First-principles data

formula	space group	method	valence-band separation E<sub>v1</sub> − E<sub>v2</sub> within the VBM spin channel [eV]
GdNdH<sub>2</sub>Cl<sub>4</sub>	P-6m2	r²SCAN+rVV10	0.24
UY<sub>2</sub>Li<sub>2</sub>S<sub>6</sub>	C2/m	r²SCAN	0.02
UBi<sub>2</sub>K<sub>2</sub>S<sub>6</sub>	C2/m	r²SCAN+rVV10	0.00
RhBaK<sub>2</sub>O<sub>4</sub>	I-4m2	r²SCAN	0.28
USr<sub>2</sub>KSe<sub>5</sub>	Immm	r²SCAN+rVV10	0.37
Ba1 Ni1 O5 Sm2	Immm	r²SCAN+U	0.27
NiGaRhO4	P4122	r²SCAN+U	0.06
Mo<sub>2</sub>Ba<sub>5</sub>O<sub>10</sub>	Cc	r²SCAN+U	0.00
MnTl<sub>2</sub>GeSe<sub>4</sub>	I-42m	r²SCAN+rVV10	0.11
Y16Se16F15	Pm	r²SCAN	2.22
GeV<sub>4</sub>S<sub>8</sub>	I-4m2	r²SCAN	0.00
titanium dibromide	P6<sub>3</sub>mc	r²SCAN+U+rVV10	0.00